DFT results

When C1 Se2 in R-3m is calculated with LDA, the conventional cell volume (hexagonal axes, Z = 3) is 229.0 Å³.

We ran WC on InGa2Zn in P4/mmm and found that its cell volume (4 atoms) is 77.82 Å³.

When Fe3 Ir1 N1 in Pm-3m is calculated with GGA-PBEsol, the cell volume is 53.45 Å³ and the number of formula units Z is 1.

We ran HSE on Mg2 Pd1 Pt1 in Cmmm and found that its cell volume V is 124.8 Å³ and its number of formula units Z is 2.

When Cu1 Ge4 Y2 in Amm2 is calculated with r²SCAN, the cell volume is 274.5 Å³, the number of atoms in the cell is 14 and the volume per atom is 19.61 Å³.

When Bi4 Rh1 in P4/nbm is calculated with r2SCAN+rVV10, the unit cell volume (10 atoms) is 269.4 Å³.

We ran PET-MAD-S 1.6 (machine-learned potential) on Al1 Ga1 N1 P1 in Pmm2 and found that its cell volume (Z = 1) is 60.36 Å³.

We ran r2SCAN+D4 on Bi1 Cl3 in P21/c and found that its volume of the unit cell is 476.8 Å³ and its number of formula units Z is 4.

When C3 Cr4 Ga3 Mo2 in C2/c is calculated with r²SCAN, the unit cell volume (Z = 4) is 576.0 Å³.

When As2 Ba1 Cd1 O7 in P-1 is calculated with r²SCAN, the unit cell volume (22 atoms) is 322.3 Å³.

We ran GGA-PBEsol on Ag1 Mn4 Nb6 Pd1 in I4/mmm and found that its cell volume (Z = 2) is 356.7 Å³.

When Cu16 Re1 S32 Sn7 Zn8 in I-4 is calculated with r²SCAN, the conventional cell volume (128 atoms) is 2515 Å³.

We ran GGA-PBEsol on Hf1 O5 W1 in I4mm and found that its unit-cell volume (Z = 2) is 268.5 Å³ and its volume per atom is 19.18 Å³.

When Br6 Ga1 In2 Na1 in R-3 is calculated with r2SCAN+SOC, the cell volume V (hexagonal axes) is 930.5 Å³ and the number of formula units Z is 3.

When Be1 Ge2 N4 Zn1 in I-42m is calculated with r²SCAN, the volume of the conventional unit cell (16 atoms) is 162.4 Å³.

We ran AM05 on Ca3 Cl3 P1 in Pm-3m and found that its conventional cell volume is 179.7 Å³ and its number of formula units Z is 1.

We ran r²SCAN on AgAuF4 in C2/m and found that its unit cell volume (12 atoms) is 182.5 Å³ and its volume per atom is 15.21 Å³.

When Ag2 Mg1 Sn1 Te4 in I-4 is calculated with r²SCAN, the unit-cell volume is 537.0 Å³ and the number of formula units Z is 2.

When N2 Nb1 Sc1 in R3m is calculated with GGA-PBEsol, the unit cell volume (hexagonal axes, Z = 3) is 129.0 Å³.

When In3 P2 Sb1 in I-4m2 is calculated with WC, the conventional cell volume (12 atoms) is 344.7 Å³ and the volume per atom is 28.72 Å³.

We ran rev-vdW-DF2 on Se3 Te5 in I4/mmm and found that its conventional cell volume is 472.6 Å³ and its number of atoms in the cell is 16.

When Hg1 Na1 O4 Sb1 in I-4 is calculated with r²SCAN, the volume of the conventional unit cell (Z = 2) is 256.9 Å³.

When LaScOs in P4/nmm is calculated with GGA-PBEsol, the cell volume V is 135.2 Å³, the number of atoms in the cell is 6 and the volume per atom is 22.54 Å³.

When Mn2 Ni5 Sb1 in I4/mmm is calculated with GGA-PBEsol, the cell volume is 188.2 Å³, the number of formula units Z is 2 and the volume per atom is 11.76 Å³.

When In3 Pd2 in P-3m1 is calculated with MACE-MPA-0 (machine-learned potential), the conventional cell volume is 103.2 Å³ and the number of atoms in the cell is 5.

When Dy1 Nd2 Te6 Tl3 in C2/m is calculated with r2SCAN+rVV10, the unit cell volume is 845.0 Å³ and the number of formula units Z is 2.

We ran SevenNet-0 (machine-learned potential) on 2H Cu3Al martensite and found that its cell volume V is 99.31 Å³, its number of atoms in the cell is 8 and its volume per atom is 12.41 Å³.

When TaRu5Al4 in P4/mmm is calculated with BEEF-vdW, the unit cell volume is 141.9 Å³, the number of atoms in the cell is 10 and the volume per atom is 14.19 Å³.

We ran LAK on CsTaN2 in I-42d and found that its conventional cell volume is 349.2 Å³ and its number of atoms in the cell is 16.

When Au2 Cd1 Mg3 Pd6 in I4mm is calculated with HSE, the unit cell volume is 389.3 Å³ and the number of formula units Z is 2.

When Ba1 N2 in C2/c is calculated with optB88-vdW, the cell volume V is 221.7 Å³ and the number of formula units Z is 4.

We ran GGA-PBEsol on Co8 Ni3 Pt1 W4 in I4/mmm and found that its unit cell volume (Z = 2) is 371.1 Å³.